Calculated properties

- Eu₂F₅Rb [I4/mcm]: DFT-PBE cell volume V (Z = 4) 619.5 Å³
- AsCuGaPd₄ [P4/mmm]: SevenNet-0 (machine-learned potential) cell volume V (7 atoms) 108.2 Å³